According to DFT (r2SCAN), Pt2PbO4 (001) (P-1) (terminated by half a layer of Pt, with Pb beneath) has a work function Φ of 4.7 eV.

According to DFT (r2SCAN), GaNiSb (F-43m) has a calculated band gap E_g of 0.0 eV.

At the r2SCAN+rVV10 level, Ba4PtCu (P2/m) shows a Drude plasma energy ħΩ_p of 2.59 eV, a square root of the mean-square Fermi velocity of 3.81 ×10⁵ m/s, an ω_p,min of 2.48 eV and a largest principal plasma frequency of 2.65 eV.

At the DFT (LDA) level, Al4Cu2Rh (Cmmm) shows a formation energy from the elements of -0.5 eV per atom.

At the AM05 level, caesium thiocyanate (CsSCN) (Pnma) (remark: from a calculation that gave no moduli) shows an elastic stiffness coefficient c11 of 14.9 GPa, an elastic stiffness coefficient c12 of 1.7 GPa, an elastic stiffness coefficient c13 of 7.9 GPa, an elastic stiffness coefficient c33 of 15.5 GPa, an elastic stiffness coefficient c44 of 0.0 GPa and an elastic stiffness coefficient c66 of 1.2 GPa.

At the DFT (r2SCAN) level, SnAg4Sb (P4/mmm) (ε_biax = +1.5% in the (110) plane) shows a cell volume per atom of 21 Å^3/atom.

According to DFT (r2SCAN), Al3Co3Si (R-3m) has an ε_1 at 633 nm of -3.5 and an imaginary permittivity ε″ at 633 nm of 12.

At the hybrid DFT (HSE06) level, AlPtLaSi2 (100) (I4mm) (13.0 Å thick film) (remark: doubtful: it includes the strain energy of another functional's geometry) shows a surface energy γ of 1.1 J/m².

At the hybrid DFT (HSE06) level, ordered Si0.5Ge0.5 (P-4m2) (ε_biax = +1.5% in the (100) plane) shows a cell volume per atom of 22 Å^3/atom.

At the DFT (r2SCAN) level, Zn9Mg4Ba (I4/mcm) shows a λ_dip (reflectance) of 580 nm and a dip reflectance of 67 %.

At the DFT (r2SCAN) level, CoMoP2 (P6_3/mmc) shows an unscreened Drude plasma energy of 4.42 eV, a minimum principal-axis bare plasma energy ħω_p,min of 4.19 eV, a position of the lowest plasmon resonance of 22.11 eV, an interband transition threshold of 0.69 eV, a solar energy absorption of an opaque layer of 49 % and a visible light transmittance of a 10 nm film of 27 %.

At the r2SCAN+rVV10 level, MgBr2·9H2O (C2/c) shows a nearest-neighbour O–H distance of 0.97 Å, a nearest-neighbour Mg–O distance of 2.02 Å and a nearest-neighbour H–Br distance of 2.27 Å.

According to r2SCAN, with independent particles, GaCoMnV (P-43m) has an imaginary part of the film's refractive index at 365 nm of 3.44 and a film n at 365 nm of 3.09.

At the optB86b-vdW level, tetragonal silicon(IV) sulfide shows a calculated band gap E_g of 2.9 eV.

At the r2SCAN+rVV10 shifted to the HSE06 gap level, C26H28N6O4S2 (P-1) shows a refractive index for 589 nm light polarised at an angle of 36° to the b-axis of 1.63, a principal refractive index at 589 nm (axis inclined 36° to c) of 1.94 and a principal refractive index at 589 nm (axis inclined 55° to c) of 2.01.

At the r2SCAN+rVV10 with HSE06 band edges level, the selenium vacancy in ordered SiSe1.5S0.5 (Cm) (2a site, fractional coordinates 0.12, 0, 0.35, growth limit where the defect forms most readily) shows a defect formation energy E^f for a mid-gap Fermi level of 1.49 eV.

According to DFT (r2SCAN), Sn3Ba9N2 (P-3m1) has an average Bader volume of Ba of 32.0 Å^3, an average Bader volume of Sn of 62.6 Å^3 and an average Bader volume of N of 18.0 Å^3.

At the r2SCAN+rVV10 with HSE06 band edges level, a samarium antisite on the cesium site in SmCsSiS4 (P2_12_12_1) (growth conditions most conducive to defect formation) (remark: further charges may be stable) shows a defect formation energy at the valence band maximum (q = +2) of -1.57 eV, a defect formation energy at the valence band maximum (q = +1) of 0.84 eV and a defect formation energy at the valence band maximum (q = 0) of 3.68 eV.

At the r2SCAN + SOC level, electron transport in ordered Mg0.5Hg0.5Se (Cm) shows a thermopower S with 1e+18 carriers/cm³ at room temperature of -238 μV K⁻¹, a thermopower S with 1e+19 carriers/cm³ at room temperature of -86 μV K⁻¹ and a thermopower S with 1e+20 carriers/cm³ at room temperature of -25 μV K⁻¹.

According to hybrid DFT (HSE06), Re3VTe8 (R-3m) has a calculated band gap E_g of 0.0 eV.

At the DFT-PBEsol level, Ni2CoSi6 (Immm) shows a square-wire resistivity ρ (w = 8 nm, T = 300 K) of 23.4 μΩ cm.

According to DFT (r2SCAN), Al9Pt2Y3 (Immm) has a C11 of 193 GPa, a C12 of 53.9 GPa, a C13 of 54.9 GPa, a C22 of 148 GPa, a C23 of 51.8 GPa and a C33 of 196 GPa.

At the DFT (r2SCAN) level, Pd4Ti2HfSb4 (101) (I-42m) (Sb-terminated, with Pd beneath, from the bulk band edges) shows an E_vac − E_CBM of 4.2 eV.

According to DFT (r2SCAN), Lu3Ba4NaH6O6 (Im-3m) has a ρ_calc of 6.33 g cm⁻³ and a cohesive energy of the solid of 4.77 eV per atom.